| crystal | space group | theory | result |
|---|---|---|---|
| Cu2S | I41/amd | DFT (PBEsol) | unit-cell volume (12 atoms) 178.0 Å³ |
| In2O | P63mc | r²SCAN+rVV10 | unit-cell volume (6 atoms) 116.4 Å³ |
| trigonal Al₂Cr₃TiC₂ | P3m1, trigonal | DFT (PBEsol) | unit-cell volume 91.51 Å³; number of atoms in the cell 8 |
| monoclinic Bi₂Sb₂SeTe₅ | Cm, monoclinic | SevenNet-l3i5+D3(BJ) (machine-learned potential) | unit-cell volume 635.6 Å³; number of atoms in the cell 20; volume per atom 31.78 Å³ |
| monoclinic Fe₃CoB₄ | Pm, monoclinic | DFT (PBE) | unit-cell volume (8 atoms) 63.31 Å³; volume per atom 7.914 Å³ |
| tetragonal PbPd₈ | I4/mmm, tetragonal | DFT (r2SCAN) | unit-cell volume 283.0 Å³; number of atoms in the cell 18 |
| Pt7Co | Fm-3m | optB86b-vdW | unit-cell volume 478.1 Å³; number of formula units Z 4 |
| vacancy-ordered double perovskite Rb2SnCl6 | Fm-3m | DFT (PBEsol) | unit-cell volume (36 atoms) 1031 Å³; volume per atom 28.65 Å³ |
| monoclinic Ca₄SiGe₃ | Cm, monoclinic | hybrid DFT (HSE06) | unit-cell volume 393.2 Å³; number of formula units Z 2 |
| ZnPo | F-43m | r²SCAN+rVV10 | unit-cell volume (8 atoms) 248.6 Å³ |
| trigonal Tl₄Pd₂Li₃ | P3̄m1, trigonal | DFT (r2SCAN) | unit-cell volume (Z = 1) 171.2 Å³ |
| hexagonal Ir₃Ru | P6̄m2, hexagonal | DFT (PBEsol) | unit-cell volume (4 atoms) 55.61 Å³ |
| rhombohedral BiMg₂N | R3̄m, rhombohedral | PET-MAD-S 1.6 (machine-learned potential) | unit-cell volume (hexagonal axes) 210.8 Å³; number of atoms in the cell 12; volume per atom 17.57 Å³ |
| tetragonal Be₂Ni₂Si | P4̄c2, tetragonal | DFT (r2SCAN) | unit-cell volume 209.6 Å³; number of formula units Z 4 |
| trigonal AlIn₂As₃ | P3m1, trigonal | DFT (r2SCAN) | unit-cell volume (Z = 1) 159.2 Å³; volume per atom 26.53 Å³ |
| monoclinic Al₃Ti₆CN₂ | Cm, monoclinic | r²SCAN+D3(BJ) | unit-cell volume 314.5 Å³; number of atoms in the cell 24; volume per atom 13.10 Å³ |
| rhombohedral Hg₂Cd₂SeTe₃ | R3m, rhombohedral | DFT-LDA | unit-cell volume (hexagonal axes) 773.5 Å³; number of atoms in the cell 24 |
| monoclinic BiEu₂Na₃S₆ | C2/m, monoclinic | DFT (r2SCAN) | unit-cell volume 572.1 Å³; number of formula units Z 2 |
| monoclinic Cd₄SSeTe₂ | C2/m, monoclinic | DFT (PBEsol) | unit-cell volume (16 atoms) 380.6 Å³ |
| monoclinic Ge₂SnTeS₃ | Cm, monoclinic | hybrid DFT (HSE06) | unit-cell volume (14 atoms) 365.1 Å³ |
| trigonal Al₄In₂NSb₅ | P3m1, trigonal | MACE-MPA-0 (machine-learned potential) | unit-cell volume (12 atoms) 342.7 Å³ |
| triclinic PtSr₃N₂S₂ | P1̄, triclinic | DFT (r2SCAN) | unit-cell volume 1910 Å³; number of formula units Z 10 |
| Ni2RuSe6 | P21/c | DFT (r2SCAN) | unit-cell volume 333.9 Å³; number of atoms in the cell 18 |
| Sr3WO6 | R-3 | PET-MAD-S 1.6+D3(BJ) (machine-learned potential) | unit-cell volume (hexagonal axes) 948.6 Å³; number of atoms in the cell 60 |
| hexagonal W₇Te₆S₈ | P6̄, hexagonal | HSE06+D3 | unit-cell volume (21 atoms) 433.9 Å³; volume per atom 20.66 Å³ |
| Li3WO3F3 | R3 | hybrid DFT (HSE06) | unit-cell volume (hexagonal axes) 311.6 Å³; number of atoms in the cell 30; volume per atom 10.39 Å³ |
| orthorhombic In₂Ba₃P₄ | Pnnm, orthorhombic | DFT (r2SCAN) | unit-cell volume 553.5 Å³; number of atoms in the cell 18 |
| rhombohedral GaLuRb₂Br₆ | R3̄, rhombohedral | optB88-vdW | unit-cell volume (hexagonal axes) 1081 Å³; number of atoms in the cell 30; volume per atom 36.04 Å³ |
| cubic Cs₃Ge | I4̄3m, cubic | DFT (r2SCAN) | unit-cell volume 3098 Å³; number of formula units Z 8; volume per atom 96.82 Å³ |
| cubic Bi₂₈Pb₁₁Sr₂₈K₄ | P23, cubic | r²SCAN+rVV10 | unit-cell volume (71 atoms) 2780 Å³ |
| orthorhombic Sr₃GeP₄ | Pnma, orthorhombic | r²SCAN+rVV10 | unit-cell volume (32 atoms) 796.2 Å³; volume per atom 24.88 Å³ |
| trigonal Bi₂BaS₆ | P3̄1m, trigonal | MACE-MPA-0 (machine-learned potential) | unit-cell volume 280.1 Å³; number of atoms in the cell 9 |